Computed values

Mg4ZnSe5 in R3m by r2SCAN+rVV10 => effective hole mass parallel to the ab plane 0.89 m₀
SrCm2F8 in No. 12 by r2SCAN => hole band mass in a direction inclined at 2° to [100] 11 m₀
BeMg2Br6 in No. 15 by r2SCAN+rVV10 => hole band mass in a direction inclined at 11° to [100] 2.6 m₀, m_h* along b 4.1 m₀, hole effective mass at 11 degrees from the direction perpendicular to the ab plane 9.4 m₀
Co4Sr6O13 in No. 12 by r2SCAN+U => effective mass of holes at an angle of 15° to [101] 2.9 m₀, m_h* along b 4.3 m₀, valence-band hole effective mass at an angle of 31° to c 9.4 m₀